Calculated properties

Rb2CaXeO6 (space group Fm-3m) | GGA-PBE | net magnetization 0.0 μ_B/atom
CsBaAs (space group Pnma) | r2SCAN+rVV10 | net magnetization 0.0 μ_B/atom
LiAcTi2O6 (space group Pmm2) | r2SCAN+rVV10 | net magnetization 0.0 μ_B/atom
TlAgF6 (space group P-1) | GGA-PBEsol | net magnetization 0.0 μ_B/atom
cubic KTaO3 | r²SCAN | net magnetization 0.0 μ_B/atom
LaRhAs (space group P63/mmc) | r²SCAN | net magnetization 0.0 μ_B/atom
Zr4CdIn2 (space group Cmmm) | r²SCAN | net magnetization 0.0 μ_B/atom
L10 TiGa, with the lattice vectors of TiAl | GGA-PBEsol | net magnetization 0.0 μ_B/atom
NaYS4 (space group P4/nbm) | r²SCAN | net magnetization 0.0 μ_B/atom
CuC4N3 (space group C2/c) | r2SCAN+rVV10 | net magnetization 0.0 μ_B/atom
MnFeVO5 (space group C2/c) | r²SCAN | net magnetization 0.0 μ_B/atom
CsMgAs (space group P213) | r2SCAN+rVV10 | net magnetization 0.0 μ_B/atom
Pt5AuSn2 (space group I4mm) | r²SCAN | net magnetization 0.0 μ_B/atom
Ba2NHI2 (space group P21/c) | r2SCAN+rVV10 | net magnetization 0.0 μ_B/atom
BaCdTi2O6 (space group R3) | r2SCANh | net magnetization 0.0 μ_B/atom
Ba2ScAlTe2Se3 (space group Cmc21) | r2SCAN+rVV10 | net magnetization 0.0 μ_B/atom
LiZnAs (space group P63mc) | r²SCAN | net magnetization 0.0 μ_B/atom
RaMgGeTe4 (space group I-4) | HSE06+D3 | net magnetization 0.0 μ_B/atom
K3LiSb4O12 (space group R3) | r²SCAN | net magnetization 0.0 μ_B/atom
Mo2TeO8 (space group P-3m1) | r2SCAN+D4 | net magnetization 0.0 μ_B/atom
Li2La6As7 (space group R-3) | r²SCAN | net magnetization 0.0 μ_B/atom
Ta4Ga3C3 (space group P-3m1) | r²SCAN | net magnetization 0.0 μ_B/atom
Rb2V2HCl5 (space group Amm2) | r2SCAN+U+rVV10 | net magnetization 0.0 μ_B/atom
LiFeP (space group P4/nmm) | r2SCAN+rVV10 | net magnetization 0.0 μ_B/atom